{"compound": "VAl₅", "space_group": "P6₃22, #182", "method": "PET-OMAD-S (machine-learned potential)", "unit-cell volume [Å³]": 179.6, "number of atoms in the cell": 12}
{"compound": "ZnTe", "space_group": "R3m, #160", "method": "RPBE", "unit-cell volume (hexagonal axes, Z = 3) [Å³]": 192.4}
{"compound": "willemite-II Si₃N₄", "method": "vdW-DF", "conventional cell volume (Z = 4) [Å³]": 279.7}
{"compound": "ordered Sn₀.₁₂₅Ge₀.₆₂₅Si₀.₂₅", "space_group": "I4̄, #82", "method": "PBEsol", "unit cell volume (16 atoms) [Å³]": 372.2}
{"compound": "W4GeP3", "space_group": "Pm", "method": "SCAN", "unit-cell volume (8 atoms) [Å³]": 117.2, "volume per atom [Å³]": 14.65}
{"compound": "wolframite NiWO₄", "method": "r²SCAN+U", "cell volume (12 atoms) [Å³]": 128.6}
{"compound": "Rh2O3(II)-type In₂O₃", "method": "r²SCAN+D3(BJ)-ATM", "cell volume V (20 atoms) [Å³]": 245.4}
{"compound": "farringtonite (Mg₃(PO₄)₂)", "method": "r2SCAN", "unit cell volume (26 atoms) [Å³]": 316.7}
{"compound": "La₂Zn₅Ga₃", "space_group": "P4̄m2, #115", "method": "HSE06", "volume of the unit cell [Å³]": 199.6, "number of atoms in the cell": 10}
{"compound": "NaMnCu₂F₇", "space_group": "C2/c, #15", "method": "PBE+U", "volume of the conventional unit cell (Z = 4) [Å³]": 574.2, "volume per atom [Å³]": 13.05}
{"compound": "Co", "space_group": "Im3̄m, #229", "method": "LDA", "unit cell volume (2 atoms) [Å³]": 20.38}
{"compound": "WGeP", "space_group": "C2/m, #12", "method": "r2SCAN", "unit-cell volume (Z = 4) [Å³]": 188.5}
{"compound": "Mn₄AuC₂As", "space_group": "P6̄m2, #187", "method": "HSE06", "remark": "doubtful", "cell volume [Å³]": 106.2, "number of atoms in the cell": 8}
{"compound": "GaB₃N₂Sb₂", "space_group": "Pmm2, #25", "method": "rVV10", "volume of the conventional unit cell (8 atoms) [Å³]": 128.1}
{"compound": "ScIn₅B₂N₈", "space_group": "P3m1, #156", "method": "LAK", "cell volume [Å³]": 220.2, "number of formula units Z": 1}
{"compound": "MgCoGe", "space_group": "P4/nmm", "method": "r2SCAN", "cell volume (Z = 2) [Å³]": 90.96, "volume per atom [Å³]": 15.16}
{"compound": "NaCaCl₃", "space_group": "R3̄, #148", "method": "r²SCAN+rVV10", "cell volume V (hexagonal axes) [Å³]": 775.8, "number of formula units Z": 6}
{"compound": "Ba₃In₂Sb₄", "space_group": "C2/m, #12", "method": "r2SCAN", "volume of the conventional unit cell [Å³]": 669.3, "number of atoms in the cell": 18, "volume per atom [Å³]": 37.18}
{"compound": "Sn", "space_group": "Ia3̄, #206", "method": "GFN1-xTB (tight binding)", "volume of the conventional unit cell [Å³]": 479.3, "number of atoms in the cell": 16}
{"compound": "AsTeCl", "space_group": "C2/m", "method": "rVV10", "cell volume [Å³]": 337.1, "number of atoms in the cell": 12, "volume per atom [Å³]": 28.09}
{"compound": "TaP", "space_group": "R3m", "method": "r²SCAN-L", "conventional cell volume (hexagonal axes) [Å³]": 192.8, "number of atoms in the cell": 12}
{"compound": "ReMoWS₉", "space_group": "P3m1, #156", "method": "rSCAN", "conventional cell volume [Å³]": 321.9, "number of formula units Z": 1}
{"compound": "Y₂ZrNiCu₂Al₃", "space_group": "Amm2, #38", "method": "r2SCAN", "volume of the unit cell [Å³]": 322.3, "number of formula units Z": 2}
{"compound": "Sc₂ZrCu₉", "space_group": "R3̄m, #166", "method": "r2SCAN", "unit cell volume (hexagonal axes) [Å³]": 508.0, "number of formula units Z": 3}
{"compound": "In₄GeS₃", "space_group": "Pmmn, #59", "method": "r2SCAN", "unit cell volume [Å³]": 416.4, "number of formula units Z": 2}
{"compound": "In₂S₃", "space_group": "R3̄m, #166", "method": "PBE+D3(BJ)", "cell volume V (hexagonal axes) [Å³]": 331.4, "number of formula units Z": 3}
{"compound": "Nb3Co3GeSi2", "space_group": "P-6", "method": "SevenNet-l3i5 (machine-learned potential)", "cell volume V (9 atoms) [Å³]": 124.8}
{"compound": "tetragonal Ruddlesden-Popper Sr₃Hf₂O₇", "space_group": "I4/mmm, #139", "method": "r2SCAN", "unit cell volume (24 atoms) [Å³]": 352.8, "volume per atom [Å³]": 14.70}
{"compound": "Sr₄CaO₅", "space_group": "I4/m, #87", "method": "r2SCAN", "unit cell volume [Å³]": 330.0, "number of formula units Z": 2, "volume per atom [Å³]": 16.50}
{"compound": "BaSrGa₂", "space_group": "P2₁/m, #11", "method": "PET-MAD-S 1.6 (machine-learned potential)", "volume of the conventional unit cell [Å³]": 296.7, "number of formula units Z": 2, "volume per atom [Å³]": 37.09}
{"compound": "FeNi3", "space_group": "P4/mmm", "method": "r2SCAN", "remark": "not the ground state; doubtful", "conventional cell volume (4 atoms) [Å³]": 43.35}
{"compound": "Fe₃CuSb₄Te₄", "space_group": "Pm, #6", "method": "r2SCAN", "remark": "not the ground state", "unit cell volume (Z = 1) [Å³]": 353.7, "volume per atom [Å³]": 29.48}